InB3O6 (Ibam)
functional: r²SCAN
ε_elec from r2SCAN: 3.29

Al2GaInO6 (C2/c)
functional: r²SCAN
ε_elec from r2SCAN: 3.36

RbCu3S2 (C2/m)
functional: r²SCAN
ε_elec from r2SCAN: 7.04

Hf3Pb4TeO13 (R3m)
functional: r²SCAN
ε_elec from r2SCAN: 5.17

perovskite GaDyO3
functional: r²SCAN
ε_elec from r2SCAN: 4.21

ZnTe (F-43m)
functional: r²SCAN
ε_elec from r2SCAN: 7.85
measured: electronic permittivity = 7.28 (300 K)

MgSnP2 (I-42d)
functional: r²SCAN
ε_elec from r2SCAN: 8.12

Ta2InBiY2O12 (P2/c)
functional: r²SCAN
ε_elec from r2SCAN: 4.72

SrZnAs2O7 (P21/c)
functional: r²SCAN
ε_elec from r2SCAN: 3.07

tetragonal VLaO4 (I4_1/amd)
functional: r²SCAN
ε_elec from r2SCAN: 3.94

LaZn3N3 (P63/mmc)
functional: r²SCAN
ε_elec from r2SCAN: 7.91

Ag2BaTe2 (Pnma)
functional: r²SCAN
ε_elec from r2SCAN: 9.10

bixbyite In2O3 (Ia-3)
functional: r²SCAN
ε_elec from r2SCAN: 4.32
measured: electronic permittivity = 4.08 (single crystal)

Be2TeSe (I-42d)
functional: r²SCAN
ε_elec from r2SCAN: 6.34

HgCs2SiTe4 (C2/c)
functional: r²SCAN
ε_elec from r2SCAN: 5.81